When GaTi₂Si₃ in Amm2, #38 is calculated with r²SCAN, the C11 is 295 GPa, the C12 is 112 GPa, the C13 is 51.9 GPa, the C22 is 257 GPa, the C23 is 63.6 GPa and the C33 is 218 GPa. We ran r²SCAN+rVV10 on hexagonal AlN (0001)A covered by hexagonal Ti₂GaC (0001) and found that its shortest nearest-neighbour distance across the interface is 1.96 angstrom and its interface dipole Δ is -0.647 eV. We ran r²SCAN+rVV10 on CuC₂O₂N₂H₁₀Cl₂ in P1̄, #2 and found that its RMS atomic displacement (N, a axis, 298 K) is 0.141 angstrom, its root mean square displacement (RMSD) of N along the crystallographic b axis at 298 K is 0.136 angstrom, its 298 K rms displacement ⟨u_c²⟩^(1/2) of nitrogen atoms is 0.132 angstrom, its RMS atomic displacement (H, a axis, 298 K) is 0.241 angstrom, its root mean square displacement (RMSD) of H along the crystallographic b axis at 298 K is 0.234 angstrom and its 298 K rms displacement ⟨u_c²⟩^(1/2) of hydrogen atoms is 0.195 angstrom. We ran r²SCAN on In3Al in Cmmm and found that its N(E) within ~0.2 eV of EF is 0.423 states/eV per atom, its direction-averaged Drude plasma frequency is 11.20 eV and its orientationally averaged ρλ figure of merit is 6.567 10⁻¹⁶ Ω m². We ran r²SCAN on calcium stannate (CaSnO₃) in Pnma, #62 and found that its mean αL (1000 K) is 10.0 ×10⁻⁶ K⁻¹ and its mean αL (1300 K) is 10.1 ×10⁻⁶ K⁻¹. When platinum(IV) sulfate (Pt(SO₄)₂) in C2/m, #12 (for T = 300 K) is calculated with r²SCAN+rVV10, the median group velocity of heat-carrying phonons along the direction of lowest thermal conductivity is 1.0 km s⁻¹. We ran r²SCAN on Tl2HfW3O12 in R-3m and found that its mean atoms-in-molecules (AIM) basin volume for Tl is 33.8 Å³, its mean atoms-in-molecules (AIM) basin volume for Hf is 9.9 Å³, its mean atoms-in-molecules (AIM) basin volume for W is 8.5 Å³ and its mean atoms-in-molecules (AIM) basin volume for O is 14.6 Å³. We ran HSE06 on a Se-on-Zn antisite (SeZn) in ordered ZnSe₀.₈₇₅S₀.₁₂₅ in F4̄3m, #216 (16e Wyckoff site, (x, y, z) = (0.62, 0.62, 0.62)) (remark: further charges may be stable) and found that its (2+/+) level relative to the valence band maximum is 0.13 eV, its (2+/+) level's depth below the conduction band minimum is 2.33 eV, its (+/0) level relative to the valence band maximum is 0.41 eV, its (+/0) level's depth below the conduction band minimum is 2.05 eV, its (0/2−) level relative to the valence band maximum is 1.86 eV and its (0/2−) level's depth below the conduction band minimum is 0.60 eV. We ran r²SCAN+U on CeAg₂CsCl₆ in R3̄, #148 and found that its absolute difference between majority- and minority-spin VBM energies is 0.81 eV and its CBM offset between the two spin channels is 0.83 eV. We ran r²SCAN on WPt12Ga3 in P4/mmm and found that its formation enthalpy is -0.42 eV atom⁻¹. We ran r²SCAN on monazite-type samarium phosphate (for T = 300 K) and found that its frequency at 50% cumulative lattice thermal conductivity for 100 nm grains is 70 cm^-1 and its frequency at 90% cumulative lattice thermal conductivity for 100 nm grains is 257 cm^-1. When In3C in Pmma is calculated with r²SCAN, the volumetric mass density is 6.53 g/cm³, the cohesion energy is 3.67 eV atom⁻¹ and the density of states at the Fermi energy is 0.34 per eV per atom. We ran r²SCAN on RuTiSrKO₆(110) surface in Pmmm, #47 (remark: may be polar) and found that its specific surface energy is 1.06 J/m². When MnTl₂Cl₂F₂ in I4/mmm, #139 is calculated with r²SCAN+U+rVV10, the largest spin magnetic moment in an atom-centered sphere is 4.29 μ_B. When a Sm dopant on a Sr site (SmSr) in strontium metaborate (SrB₂O₄) in Pbcn, #60 (under the most favorable growth conditions for the defect) is calculated with r²SCAN with HSE06 band edges, the charge-state +1 formation energy (EF at the VB maximum) is -3.79 eV, the charge-state 0 formation energy (EF at the VB maximum) is 1.72 eV and the charge-state -1 formation energy (EF at the VB maximum) is 7.74 eV. We ran r²SCAN+rVV10 on K2OsO2F4 in I4/mmm and found that its magnetization M is 0.00 Bohr magnetons per atom. We ran r²SCAN on GaAuYMg in F4̄3m, #216 and found that its volume per atom is 20.4 Å³/atom. When Ir₄P₁₀Te₃ in C2/m, #12 is calculated with a learned potential, on a structure that the potential relaxed and DFT didn't, the MLIP-relaxed volume (no DFT relaxation) is 16.91 Å³/atom, the energy of formation ΔEf from a machine-learned interatomic potential at the geometry optimized with that potential rather than DFT is -0.340 eV atom⁻¹ and the energy relative to competing phases from a machine-learning potential, on a geometry optimized with the potential but not with DFT is 267 meV/atom. When GeSi2Se6 in C2/c is calculated with G0W0@r²SCAN (with r²SCAN's spin-orbit coupling added), the computed minimum direct band gap (G0W0+SOC) is 2.49 eV and the computed energy difference between the lowest direct and fundamental quasiparticle gaps (G₀W₀ including spin–orbit coupling) is 0.00 eV. We ran r²SCAN on Sc2Ir2Zn in C2/c and found that its reflectivity at 450 nm is 50 %, its reflectivity at 550 nm is 49 %, its reflectivity at 633 nm is 52 % and its reflectivity at 650 nm is 52 %. When GaCdInF₆ in P312, #149 (+1.2% (0001) biaxial strain) is calculated with r²SCAN, the computed band-gap energy is 2.88 eV. When ordered In₀.₇₅Ga₀.₂₅P₀.₇₅As₀.₂₅ in Amm2, #38 is calculated with HSE06, the computed band-gap energy is 1.20 eV. We ran r²SCAN+U on CoFeO₅P in Pnma, #62 (for T = 600 K) and found that its phonon thermal conductivity along the a axis is 1.7 W/mK, its lattice thermal conductivity along [010] is 2.7 W/mK and its lattice thermal conductivity κl in the c direction is 1.8 W/mK. When K2TlUBr6 in C2/m is calculated with r²SCAN+U, the hole mass along the b-axis is 15 m0 and the hole mass parallel to the c-axis is 19 m0. When BeInF3 in Pnma is calculated with r²SCAN, the conduction-band density-of-states effective mass is 1.3 m0, the conduction-band effective DOS at 300 K is 3.9e+19 cm^-3, the ΔE to next CB is 0.00 eV, the effective mass of a hole (m*h) is 1.2 m0, the effective hole mass for density of states calculations is 1.5 m0 and the effective density of states in the valence band at 300 K is 4.5e+19 cm^-3. We ran r²SCAN+rVV10 on BiMg₆Sb in Amm2, #38 and found that its DOS(EF) (with SOC) is 0.48 per eV per atom. When pyrochlore Lu2V2O7 in Fd-3m (at 3 GPa) is calculated with r²SCAN, the frequency of the lowest Γ-point optical mode (negative values denote imaginary frequencies) is -50.45 cm^-1. When a N dopant on an O site (NO) in ordered LiTa₀.₇₅Nb₀.₂₅O₃ in R3, #146 (9b site (0.05, 0.34, 0.61), under growth conditions most favorable to the defect) is calculated with r²SCAN with HSE06 band edges, the charge-state +3 formation energy (EF at the VB maximum) is -3.16 eV, the charge-state +2 formation energy (EF at the VB maximum) is -1.54 eV, the charge-state 0 formation energy (EF at the VB maximum) is 2.77 eV and the charge-state -1 formation energy (EF at the VB maximum) is 4.72 eV. We ran r²SCAN on GaPbKF₆ in P312, #149 and found that its electric field gradient (EFG) Vzz at potassium nuclei is 0.07 ×10²¹ V/m², its K-site field-gradient asymmetry parameter is 0.00, its K quadrupolar coupling constant CQ (absolute value) is 0.102 MHz, its highest zero-field quadrupole resonance frequency of the K nuclei is 0.051 MHz, its electric field gradient (EFG) Vzz at lead nuclei is 18.8 ×10²¹ V/m² and its Pb-site field-gradient asymmetry parameter is 0.00. When hexagonal perovskite Ta₄Ba₅O₁₅ is calculated with r²SCAN, the percent change in lattice parameter a per 1% change in volume is 0.28 and the Δc/c0 in percent at a ΔV/V0 of 1% is 0.44. We ran r²SCAN+U on Ru₂NiSrO₈ in C2/m, #12 and found that its computed band-gap energy is 0.86 eV. When MnRb₂GeI₆ in P1, #1 is calculated with r²SCAN+U+rVV10, the volume per atom is 42.3 Å³/atom.